First-principles data

Crystal, Symmetry, Case, Functional, Surface ionization energy [eV]
SrCaO2 (10-17) surface, R-3m, "half a plane of Ca termination above O, from the bulk band edges", r²SCAN, 3.65
BaSnGeO5, C2/c, "(100) surface, ending in O over O and BaSnGeO, from the bulk band edges", HSE, 7.47